BEEF-vdW run on La6Ru6Zn2Cd (space group Immm) (remark: doubtful: it includes the strain energy of another functional's geometry) finished: ΔE_mix vs. Immm La₂Ru₂Zn and Immm La₂Ru₂Cd = 4.735 meV atom⁻¹